DFT results

## Cu₂SiS₂Te [Imm2]
evGW@r2SCAN results
theoretical band gap: 1.29 eV

## MgZn2-type Ru₂Gd
r2SCAN meta-GGA results
log moment slope with log volume: 1.06
hydrostatic bulk modulus: 161 GPa

## AgLa₁₅O₂₄ [I4/m]
r2SCAN meta-GGA results
energy of formation: -3.47 eV/atom

## NbRuPd [Cmcm]
r2SCAN meta-GGA results
shear modulus: 61.3 GPa
Young's modulus: 169 GPa
Poisson ratio: 0.38
density: 10.8 g/cm³
hydrostatic bulk modulus: 230 GPa
universal anisotropy index: 2.5

## Ti₅O₈ [P1]
r2SCAN+U results
electron mass (at 7° from the normal to the bc plane): 9.1 m_e
electron mass (at 9° from c): 25 m_e
electron mass (at 9° from the normal to the ac plane): 27 m_e

## Zn₂YGe₂ [Cmcm]
r2SCAN meta-GGA results
permittivity at 633 nm (ε1): 3.8
permittivity at 633 nm (ε2): 26

## PCl5 [C2/m]
r2SCAN+rVV10 results
bulk over shear modulus: 3.13
longitudinal sound speed: 3.07 km/s
transverse sound speed: 1.45 km/s
mean sound speed: 1.64 km/s
Debye temperature: 167 K
minimum lattice thermal conductivity: 0.39 W/(m K)

## MnFeB [Ima2]
r2SCAN meta-GGA results
density: 7.12 g/cm³
energy above competing phases: 87 meV/atom
cohesive energy: 4.92 eV/atom
states at Fermi level: 0.56 per eV per atom